Computed values

## tetragonal Ba2 Ga2 O6 Sr1 (space group I4/mmm)
r2SCAN results
bulk modulus divided by modulus of rigidity: 2.08
longitudinal acoustic velocity: 5.48 km s⁻¹
transverse sound velocity: 2.97 km s⁻¹
mean acoustic wave velocity: 3.31 km s⁻¹
θ$_{Debye}$: 403 K
amorphous limit of the lattice thermal conductivity: 1.1 W m⁻¹ K⁻¹